First-principles data

Q: What does PET-OMAD-S (machine-learned potential) give for Al3GaN4 (P63mc, no. 186)?
A: The unit cell volume is 171.2 Å³ and the number of atoms in the cell is 16.